Computed values

PBEsol+DMFT gives PtNi5 (space group P-6m2) (-1.5% biaxial strain in the (0001) plane) an electronic heat capacity coefficient γ of 146.22 mJ/(mol K²).
PBEsol+DMFT gives CuFe2Hf3 (space group P4/mmm) an electronic heat capacity coefficient γ of 8.928 mJ/(mol K²).
PBEsol+DMFT predicts that niobium(II) sulfide (NbS) (space group I4_1md) has an electronic heat capacity coefficient γ of 2.800 mJ/(mol K²).
PBEsol+DMFT gives Co3HgZn2Zr3 (space group Amm2) (Amm2 ordering, 33% unlike pairs) an electronic heat capacity coefficient γ of 22.689 mJ/(mol K²).
PBEsol+DMFT predicts that Co2GaHf2InIr2 (space group P-4m2) has an electronic heat capacity coefficient γ of 47.552 mJ/(mol K²).
PBEsol+DMFT gives Mg3Pt2Rh (space group P4/mmm) an electronic heat capacity coefficient γ of 4.146 mJ/(mol K²).
PBEsol+DMFT gives C2NTi6 (space group P4_2/mnm) an electronic heat capacity coefficient γ of 18.432 mJ/(mol K²).
PBEsol+DMFT gives CoSc2O (space group R-3m) (-3% uniaxial strain along [0001]) an electronic heat capacity coefficient γ of 7.908 mJ/(mol K²).
PBEsol+DMFT gives Cs2Fe4P3Sb (space group Amm2) an electronic heat capacity coefficient γ of 26.56 mJ/(mol K²).
PBEsol+DMFT predicts that Cu3Au-type Pt3V (+2% [111] uniaxial strain, lateral dimensions fixed) has an electronic heat capacity coefficient γ of 44.44 mJ/(mol K²).
PBEsol+DMFT gives VTaCTe2 (space group P3m1) an electronic heat capacity coefficient γ of 3.300 mJ/(mol K²).
PBEsol+DMFT gives MnSb2Sc3Zr3 (space group P-62m) (at 3 GPa) an electronic heat capacity coefficient γ of 36.198 mJ/(mol K²).
PBEsol+DMFT predicts that CoIrRu4 (space group P3m1) ([11-20] axis strained uniaxially by -2.4%) has an electronic heat capacity coefficient γ of 23.166 mJ/(mol K²).
PBEsol+DMFT predicts that MoRu (space group Pmmn) has an electronic heat capacity coefficient γ of 5.208 mJ/(mol K²).
PBEsol+DMFT gives Ir3V (space group Pmmn) an electronic heat capacity coefficient γ of 6.136 mJ/(mol K²).
PBEsol+DMFT predicts that HfTi3Mn3Ir (space group Pmmm) has an electronic heat capacity coefficient γ of 22.184 mJ/(mol K²).
PBEsol+DMFT gives niobium tetratelluride (NbTe4) (space group P4/mcc) (ε_biax = +1.5% in the (100) plane, all other strains zero) an electronic heat capacity coefficient γ of 3.325 mJ/(mol K²).
PBEsol+DMFT predicts that a tetragonal NbO3Sr(100) slab (8.5 Å thick) has an electronic heat capacity coefficient γ of 10.360 mJ/(mol K²).
PBEsol+DMFT gives B2Fe2La3N3 (space group I4/mmm) an electronic heat capacity coefficient γ of 72.28 mJ/(mol K²).
PBEsol+DMFT gives Co5NiPt2 (space group Amm2) an electronic heat capacity coefficient γ of 174.96 mJ/(mol K²).
PBEsol+DMFT gives FeNaP2Ru (space group I-4m2) an electronic heat capacity coefficient γ of 10.710 mJ/(mol K²).
PBEsol+DMFT predicts that a (100) film of MoCo2Pt (about 7 Å thick, with Ir for the outermost Co) has an electronic heat capacity coefficient γ of 20.672 mJ/(mol K²).
PBEsol+DMFT predicts that AlInTi2 (space group P4/mmm) has an electronic heat capacity coefficient γ of 11.576 mJ/(mol K²).
PBEsol+DMFT predicts that CrB-type niobium monoboride (NbB) ((010) in-plane biaxial strain of +2%) has an electronic heat capacity coefficient γ of 1.266 mJ/(mol K²). In the lab, unstrained NbB (Cmcm) shows a Sommerfeld coefficient of 1.55 mJ/(mol K²).
PBEsol+DMFT gives AlCo3Pt (space group Imm2) an electronic heat capacity coefficient γ of 66.85 mJ/(mol K²).
PBEsol+DMFT predicts that Co2Ru3Ta (space group P-6m2) has an electronic heat capacity coefficient γ of 44.250 mJ/(mol K²).
PBEsol+DMFT predicts that ScRh3B2 (space group P6/mmm) (+4.5% shear strain between [0001] and [1-100]) has an electronic heat capacity coefficient γ of 5.988 mJ/(mol K²).
PBEsol+DMFT gives SrCa3Rh4Sn4 (space group I4mm) an electronic heat capacity coefficient γ of 19.36 mJ/(mol K²).
PBEsol+DMFT gives Ir2Si3Ti3 (space group P-62m) an electronic heat capacity coefficient γ of 16.792 mJ/(mol K²).
PBEsol+DMFT predicts that MoN6Zr5 (space group P-3m1) has an electronic heat capacity coefficient γ of 13.96 mJ/(mol K²).
PBEsol+DMFT gives FeMn2Ta3 (space group P4/mmm) an electronic heat capacity coefficient γ of 13.368 mJ/(mol K²).
PBEsol+DMFT predicts that Rh2YZn3 (space group P6/mmm) has an electronic heat capacity coefficient γ of 7.170 mJ/(mol K²).